First-principles data

crystal; symmetry; system; method; remark; result
As₅Ge₁₇Si₂₀Te₅₈ glass; -; -; a learned potential; -; "volumetric mass density 4.647 g/cm^3; atomic number density 29.238 atoms/nm³; mean coordination number (MCN) 2.812"
CaLaCu2O4; I4/mmm; -; DFT (r2SCAN); -; "minimum plasma energy over polarizations 1.30 eV; intermediate-to-maximum principal plasma frequency ratio 1; solar-weighted absorptance of a planar surface 61 %; visible light transmittance of a film 10 nm thick 82 %; negative of the ratio of the real to the imaginary part of the permittivity at 633 nm 0.00; reflectance R at λ = 633 nm 8 %"
Mg₃TeSe₂; Cmc2₁; -; r2SCAN+rVV10; -; volume 28.3 Å3/atom
C₁₂H₁₀N₂O₃; P1̄; -; r2SCAN+rVV10; -; "hull distance 359 meV/atom; cohesive energy 5.05 eV/atom; ρ_calc 1.51 g/cm^3"
Hf₂Al₄C₅; R3̄m; -; DFT (r2SCAN); -; "unscreened plasma frequency 2.32 eV; r.m.s. Fermi speed 3.82 ×10⁵ m/s; product of resistivity and mean free path 41.6 ×10⁻¹⁶ Ω m²; minimum plasma frequency 1.05 eV; Drude plasma energy (maximum over directions) 2.74 eV; figure of merit ρλ along the optimal transport axis 31.6 ×10⁻¹⁶ Ω m²"
Rb₄NaCuO₂Se; P4/mmm; -; r2SCAN+rVV10; -; "4p-projected electron count per Se site in the occupied bands 5.3; barycentre of the filled part of the Se 4p band referenced to the valence band edge E_v -1.33 eV"
WMoTe3Se; P3m1; -; r2SCAN+rVV10; -; "average phonon frequency of the W atoms 150 cm⁻¹; average phonon frequency of the Mo atoms 211 cm⁻¹; average phonon frequency of the Te atoms 142 cm⁻¹; average phonon frequency of the Se atoms 186 cm⁻¹"
CuTi₂O₂(PO₄)₂(001) slab; P2₁/c; top layer Ti, then O, from the bulk band edges; hybrid DFT (HSE06); -; surface electron affinity (EA) 2.84 eV
NbIrAl; P6̄2m; -; DFT (r2SCAN); -; "elastic constant C11 364 GPa; elastic constant C12 197 GPa; elastic constant C13 132 GPa; elastic constant C33 351 GPa; elastic constant C44 99.4 GPa"
3R-tungsten diselenide; R3m; Nb substituting for W (Nb_W); DD-RSH-CAM; -; "acceptor ionization energy (0/-) 0.09 eV; transition level ε(0/-) measured down from the CBM 1.45 eV"
WMo₂Se₂Te₄; P3m1; -1% equibiaxial strain in (0001); hybrid DFT (HSE06); -; calculated band gap E_g 1.00 eV
magnesium alanate; P3̄m1; -; r2SCAN+rVV10; -; "bandgap pressure coefficient α_P 60.2 meV/GPa; calculated change in band gap per unit volumetric strain -1.06 eV; calculated direct band gap deformation potential ∂E_g,dir/∂ln V -2.71 eV; bulk modulus of elasticity 17.5 GPa"
β-zinc diphosphide(110) slab; -; -; DFT (r2SCAN); -; E_surf 0.62 J m⁻²
Mg₆Ga₃Sn; P2₁/c; -; DFT (r2SCAN); -; "4s-projected electron count per Ga site in the occupied bands 1.5; occupied Ga 4s band centre relative to E_F -6.40 eV; 4p-projected electron count per Ga site in the occupied bands 3.2; occupied Ga 4p band centre relative to E_F -2.71 eV; 5s-projected electron count per Sn site in the occupied bands 1.6; occupied Sn 5s band centre relative to E_F -7.59 eV"
BaMg2Bi2; Pnma; temperature: 600, bands: hse06, carriers: electrons, doping: 19; r2SCAN's bands fitted to HSE06's (with spin-orbit coupling); -; HSE06+SOC band gap of the bands used 0.46 eV
Sr₂CaAg₂Al₇; R3̄m; -; DFT (r2SCAN); -; "average QTAIM charge of Sr 1.20 e; average QTAIM charge of Ca 1.41 e; average QTAIM charge of Ag -1.44 e; average QTAIM charge of Al -0.13 e"
Zr(PO₄)F; C2/c; -; DFT (r2SCAN); -; heat of formation -3.17 eV/atom
Fr₂TlLuF₆; Fm3̄m; -; DFT (r2SCAN); -; "electron density-of-states effective mass 2.4 m₀; CB effective density of states at 300 K 9.4e+19 cm⁻³; energy separation to the next conduction band 0.67 eV; effective mass (holes) 1.2 m₀; m_dh* 2.7 m₀; effective density of states in the valence band at 300 K 1.1e+20 cm⁻³"
vanadium monotelluride; P4/nmm; -; r2SCAN+rVV10; -; "calculated bandgap in the monolayer limit 0.64 eV; calculated minimum direct band gap of the monolayer 0.71 eV; calculated monolayer band gap with spin-orbit coupling 0.64 eV"
Ta₅W₄Mo; P4/mmm; -3% uniaxial strain parallel to [110]; DFT (PBEsol); -; "D(E) averaged from about 0.2 eV below to about 0.2 eV above E_F 0.628 states/eV per atom; stress along the uniaxial loading direction (positive for tension) -8.208 GPa"
MnGe₂F₆; C2/c; -; r2SCAN+U; -; "hull distance 120 meV/atom; ρ_calc 3.87 g/cm^3"
Au on CdTe(001); -; -; DFT (r2SCAN); -; specific interfacial energy 0.69 J m⁻²
magnesium zirconate; R3c; -; DFT (r2SCAN); signs depend on the cell's orientation; "second harmonic generation (SHG) coefficient d33 -7.97 pm/V; second harmonic generation (SHG) coefficient d22 2.09 pm/V; second harmonic generation (SHG) coefficient d31 0.64 pm/V"
K₂NiRh₃F₁₂; R3̄m; -; r2SCAN+U; -; spin polarisation of the current -100 %